DFT results

* Nb$_{3}$CrC$_{3}$ [R3m]: PET-MAD-S 1.6 (machine-learned potential) volume of the conventional unit cell (hexagonal axes) 243.7 Å³, number of formula units Z 3
* Zr$_{2}$Ir$_{3}$CuSi$_{4}$ [P$\bar{4}$m2]: PET-OMat-S (machine-learned potential) volume of the conventional unit cell 157.8 Å³, number of formula units Z 1